{"formula": "tetragonal Zr4GeSi", "sg": "P4/mcc, No. 124", "xc": "r2SCAN", "energy above the convex hull [meV atom⁻¹]": 1, "E_coh per atom [eV/atom]": 6.03, "N(E_F) [per eV per atom]": 0.46, "unrenormalised electronic heat capacity coefficient [mJ/(mol K²)]": 6.42, "theoretical density [g/cc]": 6.54}
{"formula": "Ca2AlSn2", "sg": "C2/m", "xc": "r2SCAN", "energy above the convex hull [meV atom⁻¹]": 45, "E_coh per atom [eV/atom]": 3.41, "N(E_F) [per eV per atom]": 0.30, "unrenormalised electronic heat capacity coefficient [mJ/(mol K²)]": 3.50, "theoretical density [g/cc]": 4.19, "formation energy E_f calculated with spin–orbit coupling (SOC) [eV/atom]": -0.559}